Simulation summary

## Ir₃NpB₂ [P6/mmm]
r2SCAN results
local magnetic moment on Np: 3.64 μB
local magnetic moment on Ir: -0.03 μB

## C15 ZrFe2 [Fd-3m]
optB88-vdW results
total magnetic moment per atom: 1.0 μ_B/atom
experimental value: saturation moment per atom 1.07 μB (C15, 4.2 K)

## GaZn₂Sr₃ [P4/mmm]
r2SCAN results
principal component of the electric field gradient at the zinc site: 0.86 ×10²¹ V/m²
(V_xx − V_yy)/V_zz at the Zn site: 0.00
Zn NQCC (absolute value): 2.55 MHz
max. NQR freq. (Zn): 0.764 MHz
principal component of the electric field gradient at the gallium site: -3.09 ×10²¹ V/m²
(V_xx − V_yy)/V_zz at the Ga site: 0.00

## DyOF [R-3m], holes
HSE06 results
maximum power factor divided by relaxation time at 300 K: 18 ×10¹⁰ W/(m K² s)
maximum power factor divided by relaxation time at 600 K: 32 ×10¹⁰ W/(m K² s)
maximum power factor divided by relaxation time at 900 K: 39 ×10¹⁰ W/(m K² s)